r2SCAN+rVV10 gives LiSrScCl6 in P-31c an electron density of states mass of 20 m_e, an effective density of conduction states at 300 K of 2.3e+21 per cm³, a distance to the next conduction band of 0.00 eV, a hole mass of 5.2 m_e, a hole density of states mass of 13 m_e and an effective density of valence states at 300 K of 1.2e+21 per cm³. r2SCAN+rVV10 gives a tetragonal dimolybdenum boride (001)/defect chalcopyrite zinc indium selenide (100) junction (remark: this method failed a lab check: work of separation) a work of separation of 2.25 J/m². r2SCAN meta-GGA predicts that Al<sub>4</sub>TiO<sub>8</sub> in C2/m has an energy above hull of 21 meV/atom, a cohesive energy of 6.50 eV/atom and a density of 3.57 g/cm³. HSE06 hybrid DFT predicts that a C-for-O substitution (CO) in amorphous O<sub>57.14</sub>Al<sub>28.57</sub>Mg<sub>14.29</sub> (remark: this method failed its lab check; a learned potential made the glass) has a standard deviation over sites of the transition level above valence band (+2/+1) of 0.42 eV, a standard deviation over sites of the transition level above valence band (+1/0) of 0.45 eV, a standard deviation over sites of the transition level above valence band (0/-1) of 0.63 eV, a standard deviation over sites of the transition level above valence band (-1/-2) of 0.24 eV, a standard deviation over sites of the transition level above valence band (+2/0) of 0.36 eV and a standard deviation over sites of the transition level above valence band (+1/-1) of 0.39 eV. r2SCAN meta-GGA gives SmPtSn in Pnma a plasma frequency of 3.55 eV, a rms Fermi velocity of 4.71 ×10⁵ m/s, a resistivity times mean free path of 19.8 ×10⁻¹⁶ Ω m², a lowest plasma frequency of 2.89 eV, a highest plasma frequency of 4.49 eV and a resistivity times mean free path along best axis of 11.9 ×10⁻¹⁶ Ω m². r2SCAN meta-GGA gives LaCoGa2Bi in P4/mmm a volume of 22.7 Å³/atom. r2SCAN meta-GGA gives Sc<sub>2</sub>HfTiAs<sub>4</sub> in P2/m a sizes of spin moments (with spin-orbit coupling, Ti) of 0.66 μB. HSE06 hybrid DFT predicts that an Ir-for-Si substitution (IrSi) in α-quartz silica in P3<sub>2</sub>21 (1 in 9) has a substitution energy of 10.15 eV. an independent-particle absorption spectrum (r2SCAN+rVV10, shifted to HSE06's gap) gives ordered In<sub>1.5</sub>Ga<sub>0.5</sub>O<sub>3</sub> in R-3 a calculated height of the onset of absorption above the band gap of 0.56 eV, a birefringence at 589 nm of 0.020 and a refractive index at 589 nm of 2.02. r2SCAN meta-GGA predicts that ruthenium on top of amorphous alumina (remark: a learned potential made the glass; this method failed a lab check: effective work function on HfO₂) has an effective work function of 4.544 eV. r2SCAN+U gives CaFe<sub>3</sub>Si<sub>4</sub>O<sub>12</sub> in C2 a largest atomic moment of 3.51 μB, a magnetisation of 0.00 T and a lead of parallel spins over the best other order of -1 meV per magnetic atom. r2SCAN meta-GGA predicts that α-potassium gadolinium tungstate (remark: without LO-TO splitting) has a highest zone-center phonon of 924 cm-1. r2SCAN meta-GGA gives Ti12Sb3Te in Pmmm a states at Fermi level with spin-orbit coupling of 0.73 per eV per atom. r2SCAN meta-GGA predicts that Sr<sub>2</sub>InSn in P4/mmm has a unscreened plasma energy of free electrons of 5.06 eV, a least unscreened plasma energy over polarisations of 4.71 eV, a lowest plasmon of 10.84 eV, a plasmonic quality −ε1/ε2 at 633 nm of 1.0, a sunlight absorbed by an opaque piece of 33 % and a daylight through a 10 nm film of 46 %. r2SCAN+rVV10 gives a cubic silicon(100)/orthorhombic barium indate (100) junction a work of separation of 2.60 J/m², a shortest distance across of 1.64 Å and an interface dipole of 0.95 eV. r2SCAN+rVV10 predicts that TaNbSe4 in C2/m has a resistivity times mean free path along worst axis of 36.9 ×10⁻¹⁶ Ω m². r2SCAN meta-GGA predicts that amorphous SiO<sub>2</sub>–B<sub>2</sub>O<sub>3</sub> (95.3 mol% SiO<sub>2</sub>, 4.7 mol% B<sub>2</sub>O<sub>3</sub>) (remark: a learned potential made the glass) has a static dielectric constant of 3.75. GGA-PBEsol gives HfTiCuGa<sub>2</sub>Al<sub>3</sub> in Pmm2 a formation energy of -0.43 eV/atom. r2SCAN meta-GGA predicts that SrPd2Si2 in I4/mmm has a vibrational free energy (50 K) of 32 meV/atom, a vibrational free energy (100 K) of 28 meV/atom, a vibrational free energy (200 K) of 8 meV/atom, a vibrational free energy (298 K) of -22 meV/atom, a vibrational free energy (600 K) of -156 meV/atom and a vibrational free energy (1000 K) of -393 meV/atom. HSE06 hybrid DFT gives the (3 1 0) surface plane of PZT 25/75 (Pb<sub>4</sub>ZrTi<sub>3</sub>O<sub>12</sub>) in I4mm (top layer a half layer of O, then Pb<sub>2</sub>Ti<sub>2</sub>O<sub>2</sub>, from the bulk band edges) a surface electron affinity of 3.20 eV. MACE-MPA-0 (machine-learned potential) predicts that AgCNS in Pnnm (-0.75% biaxial strain in the (001) plane) has a lowest optical phonon at the zone centre (negative if imaginary) of 19.60 cm⁻¹. r2SCAN+rVV10 gives CdZn2Be2Te5 in I-42d a calculated band gap of 2.34 eV. HSE06 hybrid DFT predicts that ZnMnF<sub>6</sub> in P-31c has a sizes of the largest moments within atomic spheres (Mn) of 2.54 μB. r2SCAN+rVV10 gives WMoTeSe<sub>2</sub>S in P3m1 a colour CIELAB (L*) of 71, a colour CIELAB (a*) of -1, a colour CIELAB (b*) of -2 and a colour CIELAB (C*) of 2.